Calculated properties

formula, space group, system, theory, remark, result
sinoite (Si2N2O), -, C-N pair (C_N–N_O), HSE06, shallow levels aren't counted, q_max (most positive stable charge) 2 e; lowest stable charge state -2 e
Mn3Mo3C, No. 227, -, r2SCAN, -, "fraction of the positive contribution to thermal expansion canceled by modes with negative Grüneisen parameters at 300 K (r2SCAN) 0.00 %; α_V/3 at 300 K (r2SCAN, full QHA) 8.5 ppm/°C; Eα² at 300 K (Young's modulus E, mean linear CTE α from r2SCAN) 20.6 J/(m³ K²)"
VW3, Immm, -, HSE06, doubtful: it includes the strain energy of another functional's geometry, total energy with respect to the Fm-3m structure 6.24 meV per atom
MoNaRbS4, No. 11, -, HSE06, -, computed minimum direct band gap 2.22 eV; computed E_g^SOC 2.13 eV
SnGaInCdP4, No. 82, -, HSE06, -, computed minimum direct band gap 1.52 eV; computed E_g^SOC 1.49 eV; ρ 4.64 g/cc; energy above the convex hull of competing phases 12 meV per atom
Sn3Pd4MgBa2, No. 115, -, r2SCAN, -, ρλ along the worst axis 30.2 ×10⁻¹⁶ Ω m²
Na15Sn4, I-43d, -, r2SCAN, -, "ħω_p (intraband, unscreened) 0.98 eV; first (lowest) plasmon energy 8.89 eV; absorptance averaged over the solar spectrum in the opaque limit 52 %; luminous transmittance T_lum for a 10 nm thin film 31 %; mean ε2 over 800–2500 nm (interband only, no Drude term) 14"
SrOs4Sb12, Im-3, -, r2SCAN, -, stiffness matrix element C11 204 GPa; stiffness matrix element C12 57.6 GPa; stiffness matrix element C44 41.6 GPa
SrSO3, No. 62, -, r2SCAN, -, computed minimum direct band gap 5.22 eV
BaSr2O3, Immm, "interstitial O, in the growth that favours it most", r2SCAN with HSE06 band edges, further charges may be stable, "defect formation energy ΔH_D,q (q = 0, E_F = E_V) 1.09 eV; defect formation energy ΔH_D,q (q = -1, E_F = E_V) 3.48 eV; defect formation energy ΔH_D,q (q = -2, E_F = E_V) 5.74 eV"
Al2SiS, No. 122, -, r2SCAN, -, formation energy -0.45 eV atom⁻¹
C6H4AgNO2, P21/c, -, r2SCAN+rVV10, -, CBM effective mass 3.30 m0
Cd4NaP3, No. 166, -, HSE06+SOC, -, Seebeck coefficient at zero doping and 600 K with 1/τ(E) ∝ DOS(E) -549 uV/K; Seebeck coefficient at zero doping and 900 K with 1/τ(E) ∝ DOS(E) -363 uV/K
Al2Ca4N, No. 141, -, r2SCAN, -, stiffness matrix element C11 102 GPa; stiffness matrix element C12 27.0 GPa; stiffness matrix element C13 28.7 GPa; stiffness matrix element C33 76.0 GPa; stiffness matrix element C44 41.9 GPa; stiffness matrix element C66 45.0 GPa
Ga2PtCo, No. 123, -, r2SCAN, -, Co 3d PDOS per atom integrated over occupied states 8.0; E_F-referenced center of mass of the occupied Co 3d partial DOS -2.07 eV; Pt 5d PDOS per atom integrated over occupied states 9.0; E_F-referenced center of mass of the occupied Pt 5d partial DOS -4.11 eV; Ga 4s PDOS per atom integrated over occupied states 1.0; E_F-referenced center of mass of the occupied Ga 4s partial DOS -8.13 eV
Ir5Co4, No. 71, -, r2SCAN, -, stiffness matrix element C44 181 GPa; stiffness matrix element C55 206 GPa; stiffness matrix element C66 105 GPa
TiSiO4, No. 216, "Al-on-Ti substitution, in the growth that favours it most", r2SCAN with HSE06 band edges, further charges may be stable, "defect formation energy ΔH_D,q (q = -1, E_F = E_V) 3.24 eV"
Cu10BaP4, No. 12, -, r2SCAN, -, stiffness matrix element C11 138 GPa; stiffness matrix element C12 68.4 GPa; stiffness matrix element C13 72.3 GPa; stiffness matrix element C22 179 GPa; stiffness matrix element C23 84.0 GPa; stiffness matrix element C33 187 GPa
PtZn2O4, No. 13, -, r2SCAN, -, shear modulus μ 58 GPa; E-modulus 156 GPa
Y3N2, R-3m, "neutral N interstitial, 35-atom cell", r2SCAN, -, largest displacement of a host atom 0.129 Å
CoRaIO6, No. 149, -, r2SCAN, -, Ra-site V_zz -50.4 ×10²¹ V/m²; asymmetry parameter of the electric field gradient at Ra 0.00; Co-site V_zz 1.57 ×10²¹ V/m²; asymmetry parameter of the electric field gradient at Co 0.00; magnitude of the Co quadrupole coupling constant 16.0 MHz; frequency of the uppermost Co NQR line 3.42 MHz
Sn2Zn2SbP3, No. 5, -, r2SCAN+rVV10, -, V/N 24.3 Å3/atom
ZnRuNiNb, No. 216, -, r2SCAN, -, R(450 nm) 56 %; R(550 nm) 56 %; R(633 nm) 56 %; R(650 nm) 57 %
Au8La3Ge3, No. 12, -, r2SCAN, -, Fermi-level density of states g(E_F) in the presence of SOC 0.38 per eV per atom
PbAg2O2, No. 15, -, r2SCAN shifted to the HSE06 gap, -, "refractive index nearly perpendicular to (100) at a wavelength of 589 nm 2.65; refractive index (589 nm, 10° from c) 2.72; refractive index n along [010] at λ = 589 nm 2.74"
apatite-type Mn3Ba5O12F, -, -, r2SCAN+U, -, F 2p PDOS per atom integrated over occupied states 5.8; centre of gravity of the occupied F 2p states with respect to the top of the valence band -3.50 eV
PNF2, Cmc21, "N on F's site, in the growth that favours it most", r2SCAN+rVV10 with HSE06 band edges, -, "defect formation energy ΔH_D,q (q = +1, E_F = E_V) 2.52 eV; defect formation energy ΔH_D,q (q = 0, E_F = E_V) 4.58 eV; defect formation energy ΔH_D,q (q = -1, E_F = E_V) 8.08 eV; defect formation energy ΔH_D,q (q = -2, E_F = E_V) 12.68 eV"
Rb3Ag2Br7, I4/mmm, -, r2SCAN+rVV10, -, "ω_p 2.38 eV; Fermi-surface rms average of v_F 6.26 ×10⁵ m/s; ρλ 54.6 ×10⁻¹⁶ Ω m²; ω_p,min 0.29 eV; maximum Drude plasma frequency 2.91 eV; ρλ product along the best axis 36.6 ×10⁻¹⁶ Ω m²"
Mg3ZnSeTe2S, No. 6, -, PBEsol, -, formation energy -0.90 eV atom⁻¹
RhLi(10-11) surface, No. 187, "Rh-terminated, with Li beneath", r2SCAN, -, electron work function 4.21 eV
GeSe2O6, No. 14, Ga-on-Ge substitution, HSE06, -, acceptor level (−/0) above E_v 0.70 eV; acceptor level (−/0) below E_c 5.13 eV
IrNaKBr6, No. 149, -, r2SCAN+rVV10, -, K 3p PDOS per atom integrated over occupied states 6.0; E_F-referenced center of mass of the occupied K 3p partial DOS -12.58 eV; Ir 5d PDOS per atom integrated over occupied states 7.3; E_F-referenced center of mass of the occupied Ir 5d partial DOS -2.79 eV; Br 4p PDOS per atom integrated over occupied states 5.4; E_F-referenced center of mass of the occupied Br 4p partial DOS -2.03 eV